DFT results

## Pd-Pt-Au-Al compound PdPtAuAl (P4mm, No. 99)
r2SCAN meta-GGA results
DOS at EF with SOC: 0.28 per eV per atom

## Cu-Au-Sn compound Cu2Au2Sn (P4/mbm, No. 127)
r2SCAN meta-GGA results
DOS at EF with SOC: 0.30 per eV per atom